Simulation summary

formula; symmetry; system; method; result
intermetallic Ta2WMn; P4/mmm, No. 123; -; LDA; density of states N(E) averaged over approximately EF ± 0.4 eV 0.601 states/eV per atom
full-Heusler Co2FeGe; -; substitutional In on the Ge site, 1 in 8; r2SCAN; "density of states N(E) averaged over approximately EF ± 0.4 eV 0.209 states/eV per atom; spin polarisation of the electronic states near the Fermi level 47.54 %; net spin magnetization integrated over the cell 47 Bohr magnetons; largest on-site spin moment 3.137 Bohr magnetons"